Calculated properties

r2SCAN+rVV10 run on SnF4 (I41/a, no. 88) finished: net spin moment = 0.00 μB per atom